First-principles data

B3LYP gives triclinic Al16Cu16GeTe16S15 (P1) a net magnetic moment of 0.00 μB/formula unit. r²SCAN+rVV10 predicts that orthorhombic PtSr2O3 (Ama2) has a total spin moment per formula unit of 0.00 μB.